{"compound": "Ni2PdSn4", "space_group": "R-3m", "method": "optPBE-vdW", "conventional cell volume (hexagonal axes, 21 atoms) [Å³]": 420.5, "volume per atom [Å³]": 20.02}
{"compound": "Bi4Sr12PN3", "space_group": "Im-3m", "method": "r2SCAN+rVV10", "conventional cell volume [Å³]": 1210, "number of atoms in the cell": 40}
{"compound": "beryllium cadmium arsenide (BeCdAs4)", "space_group": "F222", "method": "r2SCAN+rVV10", "conventional cell volume (Z = 4) [Å³]": 506.9, "volume per atom [Å³]": 21.12}
{"compound": "BiAgP2S6", "space_group": "P-1", "method": "r2SCAN+rVV10", "conventional cell volume [Å³]": 438.2, "number of atoms in the cell": 20}
{"compound": "VMnIn", "space_group": "I4mm", "method": "DFT (LDA)", "conventional cell volume (Z = 2) [Å³]": 83.98, "volume per atom [Å³]": 14.00}
{"compound": "Au5Bi", "space_group": "P2/m", "method": "HSE12", "remark": "doubtful: it relaxed to a cell whose proportions differ from the given one's by over 8%", "conventional cell volume (Z = 1) [Å³]": 116.7}
{"compound": "AgSbSn", "space_group": "Amm2", "method": "DFT-r2SCAN", "conventional cell volume [Å³]": 146.4, "number of formula units Z": 2}
{"compound": "Ba2AuSb", "space_group": "P4/mmm", "method": "PET-OMat-S (machine-learned potential)", "conventional cell volume [Å³]": 145.3, "number of atoms in the cell": 4}
{"compound": "Y-Ag compound YAg2", "space_group": "I4/mmm", "method": "PET-MAD (a learned potential that was trained on r2SCAN), at its own relaxed structure and not DFT's", "conventional cell volume [Å³]": 128.0, "number of atoms in the cell": 6, "volume per atom [Å³]": 21.34}
{"compound": "mercury zinc telluride (Hg2ZnTe3)", "space_group": "I-4m2", "method": "rev-vdW-DF2", "conventional cell volume [Å³]": 412.8, "number of atoms in the cell": 12}
{"compound": "Ta-Co-Mo-Al compound Ta3Co7MoAl", "space_group": "P3m1", "method": "DFT-HSE06", "remark": "doubtful", "conventional cell volume [Å³]": 165.4, "number of formula units Z": 1}
{"compound": "CuAgBa2Te2F2", "space_group": "P-4m2", "method": "DFT-r2SCAN", "conventional cell volume [Å³]": 193.0, "number of atoms in the cell": 8}